## FeCo2Si (Fm-3m)
DFT (PBEsol) results
unit cell volume: 170.6 Å³
number of atoms in the cell: 16

## Ca24Hf3RuO32 (Pm-3m)
PBE0 results
unit cell volume: 860.4 Å³
number of atoms in the cell: 60

## Ti$_2$Se (P6$_3$/mmc, No. 194)
DFT-LDA results
unit cell volume (Z = 2): 98.88 Å³

## ordered Sn$_{0.25}$Si$_{0.25}$Ge$_{0.5}$ (R3m, No. 160)
LAK results
unit cell volume (hexagonal axes, 12 atoms): 314.4 Å³

## Al$_2$Zr$_6$P (P$\bar{6}$2m, No. 189)
HSE06 hybrid DFT results
unit cell volume: 182.7 Å³
number of atoms in the cell: 9
volume per atom: 20.30 Å³

## RuZn$_2$Cl$_6$ (C2/m, No. 12)
r2SCAN+rVV10 results
unit cell volume: 370.4 Å³
number of formula units Z: 2

## AuLa$_2$LiO$_2$S$_2$ (P$\bar{4}$m2, No. 115)
MACE-MPA-0+D3(BJ) (machine-learned potential) results
unit cell volume (8 atoms): 138.7 Å³

## RuLaGe (P4/nmm, No. 129)
MACE-MPA-0 (machine-learned potential) results
unit cell volume: 134.5 Å³
number of atoms in the cell: 6

## CO (F$\bar{4}$3m, No. 216)
rev-vdW-DF2 results
unit cell volume (Z = 4): 82.06 Å³

## MgAuZn2 (I4/mmm)
optB86b-vdW results
unit cell volume (8 atoms): 127.2 Å³

## Fe$_2$MnMo$_3$NH$_2$ (Fd$\bar{3}$m, No. 227)
r2SCAN meta-GGA results
unit cell volume: 1463 Å³
number of atoms in the cell: 144

## Co$_4$MgScB$_4$ (P4/mmm, No. 123)
r2SCAN meta-GGA results
unit cell volume: 98.70 Å³
number of formula units Z: 1